{"formula": "CePtSn", "sg": "Pnma", "case": "119Sn Mössbauer spectroscopy", "xc": "DFT-r2SCAN", "Sn isomer shift relative to CaSnO3 or SnO2 [mm/s]": 1.73, "ΔE_Q(Sn) [mm/s]": -0.73, "V_zz(Sn) [×10²¹ V/m²]": 8.75, "Sn-site field-gradient asymmetry parameter": 0.15}
{"formula": "PbSnCl6", "sg": "R-3", "case": "119Sn Mössbauer spectroscopy", "xc": "r2SCAN+rVV10", "Sn isomer shift relative to CaSnO3 or SnO2 [mm/s]": 0.69, "ΔE_Q(Sn) [mm/s]": -0.01, "V_zz(Sn) [×10²¹ V/m²]": 0.087, "Sn-site field-gradient asymmetry parameter": 0.00}
{"formula": "RuPdZnSn", "sg": "Pmmm", "case": "119Sn Mössbauer spectroscopy", "xc": "DFT-r2SCAN", "Sn isomer shift relative to CaSnO3 or SnO2 [mm/s]": 1.34, "ΔE_Q(Sn) [mm/s]": 1.11, "V_zz(Sn) [×10²¹ V/m²]": -12.6, "Sn-site field-gradient asymmetry parameter": 0.61}
{"formula": "Mn4ZnSnC2", "sg": "P-6m2", "case": "119Sn Mössbauer spectroscopy", "xc": "DFT-r2SCAN", "Sn isomer shift relative to CaSnO3 or SnO2 [mm/s]": 2.14, "ΔE_Q(Sn) [mm/s]": 1.28, "V_zz(Sn) [×10²¹ V/m²]": -15.5, "Sn-site field-gradient asymmetry parameter": 0.00}
{"formula": "Zn3SnF8", "sg": "Cm", "case": "119Sn Mössbauer spectroscopy", "xc": "DFT-r2SCAN", "Sn isomer shift relative to CaSnO3 or SnO2 [mm/s]": 3.46, "ΔE_Q(Sn) [mm/s]": 2.06, "V_zz(Sn) [×10²¹ V/m²]": -24.9, "Sn-site field-gradient asymmetry parameter": 0.07}
{"formula": "Hf4GaSnC2", "sg": "P-6m2", "case": "119Sn Mössbauer spectroscopy", "xc": "DFT-r2SCAN", "Sn isomer shift relative to CaSnO3 or SnO2 [mm/s]": 2.01, "ΔE_Q(Sn) [mm/s]": 2.44, "V_zz(Sn) [×10²¹ V/m²]": -29.4, "Sn-site field-gradient asymmetry parameter": 0.00}
{"formula": "TiSnBi", "sg": "Fddd", "case": "119Sn Mössbauer spectroscopy", "xc": "DFT-r2SCAN", "Sn isomer shift relative to CaSnO3 or SnO2 [mm/s]": 2.28, "ΔE_Q(Sn) [mm/s]": 2.47, "V_zz(Sn) [×10²¹ V/m²]": -28.9, "Sn-site field-gradient asymmetry parameter": 0.42}
{"formula": "HfRhIrSn", "sg": "F-43m", "case": "119Sn Mössbauer spectroscopy", "xc": "DFT-r2SCAN", "Sn isomer shift relative to CaSnO3 or SnO2 [mm/s]": 1.19, "ΔE_Q(Sn) [mm/s]": -0.01, "V_zz(Sn) [×10²¹ V/m²]": 0.169, "Sn-site field-gradient asymmetry parameter": 0.00}
{"formula": "Sr2Cu3SnGe4", "sg": "P-4m2", "case": "119Sn Mössbauer spectrum", "xc": "DFT-r2SCAN", "Sn isomer shift relative to CaSnO3 or SnO2 [mm/s]": 1.86, "ΔE_Q(Sn) [mm/s]": 0.71, "V_zz(Sn) [×10²¹ V/m²]": -8.52, "Sn-site field-gradient asymmetry parameter": 0.00}
{"formula": "Ti6Sn2As", "sg": "P-62m", "case": "119Sn Mössbauer spectroscopy", "xc": "DFT-r2SCAN", "Sn isomer shift relative to CaSnO3 or SnO2 [mm/s]": 1.72, "ΔE_Q(Sn) [mm/s]": -1.10, "V_zz(Sn) [×10²¹ V/m²]": 13.2, "Sn-site field-gradient asymmetry parameter": 0.00}
{"formula": "ZnFeSnO4", "sg": "P4_122", "case": "119Sn Mössbauer spectroscopy", "xc": "DFT-r2SCAN", "Sn isomer shift relative to CaSnO3 or SnO2 [mm/s]": 0.30, "ΔE_Q(Sn) [mm/s]": 0.32, "V_zz(Sn) [×10²¹ V/m²]": -3.66, "Sn-site field-gradient asymmetry parameter": 0.61}